Calculated properties

Q: What does LAK give for Au2CuSn in Fm-3m?
A: The unit cell volume is 306.1 Å³ and the number of formula units Z is 4.

Q: What does r²SCAN+U give for NiFe4Ti3O12 in P1?
A: The volume of the unit cell (Z = 1) is 206.8 Å³.

Q: What does r²SCAN give for La7Pb3O2 in Cmmm?
A: The volume of the unit cell (24 atoms) is 656.9 Å³.

Task: estimate the r²SCAN+U result for CoMn2O5 in P-1.
Answer: unit cell volume (16 atoms) 161.6 Å³ and volume per atom 10.10 Å³

Q: What does SCAN give for RuNbN2 in P4/mmm?
A: The cell volume (4 atoms) is 41.79 Å³.

Q: What does HSE give for ordered Mg0.4Cd0.2Zn0.4Te in I-4m2?
A: The unit-cell volume is 640.7 Å³ and the number of atoms in the cell is 20.

Task: estimate the GGA-PBEsol result for MnFe3PdNi3 in Imm2.
Answer: cell volume 184.9 Å³, number of atoms in the cell 16 and volume per atom 11.56 Å³

Q: What does r²SCAN give for NaBiTe2 in I41/amd?
A: The unit cell volume is 519.3 Å³ and the number of atoms in the cell is 16.